Computed values

- PdLi2O2 [Immm, orthorhombic], O vacancy, in the growth that favours it most: r²SCAN with HSE06 band edges (remark: further charges may be stable) E_form (E_F at midgap) 1.77 eV
- V3Se4 [C2/m]: r²SCAN √⟨u_a²⟩ of V at 298 K 0.078 angstrom, b-axis RMS displacement of V at 298 K 0.084 angstrom, r.m.s. amplitude of thermal vibration of V along the c-axis at T = 298 K 0.078 angstrom, √⟨u_a²⟩ of Se at 298 K 0.077 angstrom, b-axis RMS displacement of Se at 298 K 0.077 angstrom, r.m.s. amplitude of thermal vibration of Se along the c-axis at T = 298 K 0.074 angstrom